Task: estimate the r2SCAN with HSE06 band edges result for an interstitial H atom in orthorhombic Sr3WN4 (space group Pmn2_1).
Answer: (1+/1−) CTL above the VBM 1.67 eV and (1+/1−) CTL below the CBM 1.46 eV

Task: estimate the HSE result for O-site C neighboring In-site Ti in c-In2O3.
Answer: (2+/1+) CTL above the VBM 2.41 eV and (2+/1+) CTL below the CBM 0.20 eV

Q: What does r2SCAN+rVV10 with HSE06 band edges give for interstitial H in Y2MgSe4 (space group Fd-3m)?
A: The (1+/1−) CTL above the VBM is 1.39 eV and the (1+/1−) CTL below the CBM is 0.78 eV.

Q: What does HSE give for Si-site B in 27R-SiC (3a position with (x, y, z) = (0, 0, 0.44)) (remark: further charges may be stable)?
A: The (0/1−) CTL above the VBM is 0.40 eV and the (0/1−) CTL below the CBM is 2.52 eV.
In the lab, SiC (4H, P63mc) shows a defect level above the valence band of 300 meV (for B, acceptor, shallowest level) and a defect level above the valence band of 647 meV, or 0.647 eV (for B, acceptor, photoluminescence).